Simulation summary

## BaSc₂Si₃O₁₀ (space group No. 11), Zr at the Sc position (Zr_Sc)
r2SCAN with HSE06 band edges results
emission width at 300 K (hole capture at charge 0): 0.74 eV

## Y2O2(O2) (space group C2/m), N on O's site, site 4i at 0.41 0 0.56
r2SCAN with HSE06 band edges results
emission width at 300 K (electron capture at charge 0): 0.76 eV

## strontium thioaluminate (SrAl₂S₄) (space group No. 70), Eu at the Sr position (Eu_Sr), at (0.12, 0.12, 0.12), Wyckoff 8a
r2SCAN with HSE06 band edges results
emission width at 300 K (electron capture at charge +1): 0.31 eV

## GaAl₃P₄ (space group No. 215), P antisite on the Ga site (P_Ga)
HSE06 results
emission width at 300 K (hole capture at charge +1): 0.30 eV

## Sr₉Cu₂Zn₄O₁₄ (space group No. 12), Sr vacancy (V_Sr), 4i position, fractional coordinates 0.19, 0, 0.07
r2SCAN with HSE06 band edges results
remark: further charges may be stable
emission width at 300 K (electron capture at charge -1): 0.55 eV

## CuP₂Se (space group No. 61), N at the Se position (N_Se)
r2SCAN+rVV10 with HSE06 band edges results
emission width at 300 K (hole capture at charge -1): 0.18 eV

## K₂Zn(H₂P₂O₇)₂·2H₂O (space group No. 2), Li at the Zn position (Li_Zn)
r2SCAN with HSE06 band edges results
emission width at 300 K (electron capture at charge 0): 1.05 eV

## CaZrGeO₅ (space group No. 2), F at the O position (F_O), 2i position, fractional coordinates 0.28, 0.37, 0.6
r2SCAN with HSE06 band edges results
emission width at 300 K (hole capture at charge -1): 0.78 eV

## rutile (titania), Au at the Ti position (Au_Ti)
r2SCAN with HSE06 band edges results
remark: further charges may be stable
emission width at 300 K (electron capture at charge +1): 0.61 eV

## PKU-5 (Al4B6O15), Mg on Al's site, site 3a at 0 0 0
r2SCAN with HSE06 band edges results
remark: further charges may be stable
emission width at 300 K (electron capture at charge 0): 0.95 eV

## MgZn7Se8 (space group F-43m), Zn on Se's site, site 16e at 0.63 0.63 0.63
DD-RSH-CAM results
emission width at 300 K (hole capture at charge +1): 0.48 eV

## InAl4Sb5 (space group Imm2), Co on In's site
r2SCAN+rVV10 with HSE06 band edges results
emission width at 300 K (hole capture at charge -2): 0.19 eV

## hexagonal Li2O2 (space group P63/mmc), N on O's site
r2SCAN with HSE06 band edges results
emission width at 300 K (hole capture at charge -1): 0.85 eV

## barium triselenide (BaSe₃) (space group No. 113), P at the Se position (P_Se), 2c position, (x, y, z) = (0, 0.5, 0.17)
r2SCAN+rVV10 with HSE06 band edges results
emission width at 300 K (electron capture at charge 0): 0.34 eV

## CaBi2O4 (space group C2/c), Ni on Ca's site, site 8f at 0.21 0.21 0.34
r2SCAN with HSE06 band edges results
emission width at 300 K (electron capture at charge +1): 0.59 eV

## Zn2GeSiP4 (space group I-4), Fe on Zn's site, site 2c at 0 0.5 0.25
r2SCAN with HSE06 band edges results
emission width at 300 K (hole capture at charge -1): 0.22 eV